{"compound": "calcium peroxide", "space_group": "Pna21", "method": "r²SCAN", "conventional cell volume [Å³]": 148.8, "number of atoms in the cell": 12, "volume per atom [Å³]": 12.40}
{"compound": "In2GaAlSb4", "space_group": "I-42m", "method": "PET-MAD-S 1.6 (machine-learned potential)", "conventional cell volume [Å³]": 512.5, "number of atoms in the cell": 16}
{"compound": "BiSb3SeTe5", "space_group": "R3m", "method": "rVV10", "conventional cell volume (hexagonal axes) [Å³]": 1009, "number of atoms in the cell": 30, "volume per atom [Å³]": 33.63}
{"compound": "La4BiO4Cl", "space_group": "Cmmm", "method": "r2SCAN+rVV10", "conventional cell volume (Z = 2) [Å³]": 437.2}
{"compound": "In2MgPb", "space_group": "P63/mmc", "method": "TPSS", "conventional cell volume [Å³]": 230.2, "number of atoms in the cell": 8}
{"compound": "tetragonal rubidium cadmium trifluoride", "method": "r2SCAN+rVV10", "conventional cell volume (Z = 4) [Å³]": 336.0}
{"compound": "BaMnWSnO6", "space_group": "F-43m", "method": "GGA-PBEsol", "conventional cell volume [Å³]": 522.6, "number of formula units Z": 4, "volume per atom [Å³]": 13.07}
{"compound": "Hf2SnNbO8", "space_group": "Cmm2", "method": "HSE", "conventional cell volume (24 atoms) [Å³]": 295.0}
{"compound": "rutile hafnia", "method": "MACE-MPA-0 (machine-learned potential)", "conventional cell volume [Å³]": 76.42, "number of formula units Z": 2, "volume per atom [Å³]": 12.74}
{"compound": "LiBa6CaLa6NiW6O36", "space_group": "P1", "method": "r2SCAN+U+rVV10", "conventional cell volume [Å³]": 771.8, "number of formula units Z": 1}
{"compound": "RbKNiO2", "space_group": "C2/c", "method": "PBE+U", "conventional cell volume (20 atoms) [Å³]": 388.2}
{"compound": "Y3Cu4Si2Ge2", "space_group": "Cm", "method": "SevenNet-0 (machine-learned potential)", "conventional cell volume (Z = 2) [Å³]": 381.7}
{"compound": "copper zinc tin sulfide", "space_group": "I-4", "method": "r²SCAN", "conventional cell volume [Å³]": 317.2, "number of atoms in the cell": 16}
{"compound": "Pb2GeSn", "space_group": "Pmm2", "method": "HSE", "conventional cell volume [Å³]": 281.4, "number of formula units Z": 2}
{"compound": "ordered In0.5Al1.5BP3", "space_group": "Cm", "method": "PET-OMat-S (machine-learned potential)", "conventional cell volume [Å³]": 436.9, "number of atoms in the cell": 24}
{"compound": "Rb2Zn3(SeO3)4", "space_group": "P21/c", "method": "HSE06+D3", "conventional cell volume (84 atoms) [Å³]": 1426}
{"compound": "rock-salt BaSe", "space_group": "Fm-3m", "method": "r2SCAN+rVV10", "conventional cell volume (8 atoms) [Å³]": 288.6}
{"compound": "Fe5N", "space_group": "C2/m", "method": "r²SCAN", "conventional cell volume (Z = 2) [Å³]": 130.7}
{"compound": "NaCu2InI6", "space_group": "R3", "method": "r2SCAN+rVV10", "conventional cell volume (hexagonal axes, Z = 3) [Å³]": 996.3}
{"compound": "Ti2RhPtPb2", "space_group": "P-6m2", "method": "rev-vdW-DF2", "conventional cell volume [Å³]": 108.6, "number of formula units Z": 1}
{"compound": "B11 TiCu", "method": "GGA-PBEsol", "conventional cell volume (Z = 2) [Å³]": 55.31}
{"compound": "lithium phosphide", "space_group": "Fm-3m", "method": "GGA-PBEsol", "conventional cell volume [Å³]": 204.7, "number of atoms in the cell": 16}
{"compound": "CaCuAl", "space_group": "I4/mmm", "method": "GGA-PBEsol", "conventional cell volume (12 atoms) [Å³]": 252.4, "volume per atom [Å³]": 21.03}
{"compound": "Hg4SrAs2", "space_group": "R-3m", "method": "GGA-PBEsol", "conventional cell volume (hexagonal axes) [Å³]": 513.0, "number of atoms in the cell": 21, "volume per atom [Å³]": 24.43}
{"compound": "Rb8AgAuBr6", "space_group": "Immm", "method": "GGA-PBEsol", "conventional cell volume (Z = 2) [Å³]": 1308, "volume per atom [Å³]": 40.87}
{"compound": "Rb2NaAgTiTe4", "space_group": "C222", "method": "r²SCAN", "conventional cell volume (18 atoms) [Å³]": 681.7}
{"compound": "CuCd3AlTe5", "space_group": "P1", "method": "r2SCAN+rVV10", "conventional cell volume (20 atoms) [Å³]": 626.4}
{"compound": "W2CuAl5", "space_group": "P4/mmm", "method": "EAM (force field)", "conventional cell volume [Å³]": 129.3, "number of atoms in the cell": 8}
{"compound": "MgZnO2", "space_group": "P4/mmm", "method": "LDA", "conventional cell volume [Å³]": 36.74, "number of formula units Z": 1}
{"compound": "MnAlSi", "space_group": "I4mm", "method": "r²SCAN", "conventional cell volume (6 atoms) [Å³]": 71.22, "volume per atom [Å³]": 11.87}
{"compound": "Ca2SnTe3", "space_group": "P-3m1", "method": "r²SCAN", "conventional cell volume [Å³]": 196.6, "number of atoms in the cell": 6}
{"compound": "Ac(OH)2Br", "space_group": "P21/m", "method": "r²SCAN", "conventional cell volume [Å³]": 185.8, "number of formula units Z": 2}